{"formula": "rubidium potassium zinc phosphide (RbK3ZnP2)", "sg": "R3m", "xc": "GGA-PBEsol", "unit cell volume (hexagonal axes) [Å³]": 721.5, "number of formula units Z": 3}
{"formula": "Na4P2S6", "sg": "C2/m", "xc": "r2SCAN+rVV10", "unit-cell volume (24 atoms) [Å³]": 530.6}
{"formula": "HoCr2Mn4Sn6 intermetallic", "sg": "Cmm2", "xc": "GGA-PBE", "cell volume V [Å³]": 464.4, "number of atoms in the cell": 26}
{"formula": "HfNiAg intermetallic", "sg": "I4mm", "xc": "vdW-DF-C09", "unit cell volume [Å³]": 95.14, "number of atoms in the cell": 6}
{"formula": "UIrSi3", "sg": "I4mm", "xc": "r²SCAN", "conventional cell volume [Å³]": 171.0, "number of atoms in the cell": 10}
{"formula": "barium strontium ruthenium oxide (BaSrRu2O6)", "sg": "Fm-3m", "xc": "SevenNet-0 (machine-learned potential)", "cell volume [Å³]": 521.7, "number of formula units Z": 4, "volume per atom [Å³]": 13.04}
{"formula": "hafnium zirconium carbide (Hf5ZrC6)", "sg": "C2/m", "xc": "r²SCAN", "unit cell volume (24 atoms) [Å³]": 302.2}
{"formula": "tetragonal scheelite BiVO4", "xc": "MACE-MPA-0+D3(BJ) (machine-learned potential)", "volume of the unit cell (Z = 4) [Å³]": 308.8}
{"formula": "EuHg2Bi intermetallic", "sg": "Fm-3m", "xc": "r2SCAN+rVV10", "unit cell volume (16 atoms) [Å³]": 435.2}
{"formula": "Mo4N3", "sg": "Imm2", "xc": "r2SCAN+rVV10", "volume of the unit cell [Å³]": 155.4, "number of formula units Z": 2}
{"formula": "Cr3C14Te6", "sg": "P-3", "xc": "r²SCAN", "volume of the conventional unit cell (23 atoms) [Å³]": 406.9}
{"formula": "VPd2 intermetallic", "sg": "Immm", "xc": "GGA-PBEsol", "volume of the unit cell (Z = 2) [Å³]": 83.30}